Calculated properties

[r²SCAN+U, scaled to measurement] MgBeF4 (space group I4_1/amd, tetragonal): Mn²⁺ emission energy (r2SCAN+U) = 2.37 eV
[r²SCAN+U, scaled to measurement] CaCO3 (space group P-1, triclinic): Mn²⁺ emission energy (r2SCAN+U) = 2.02 eV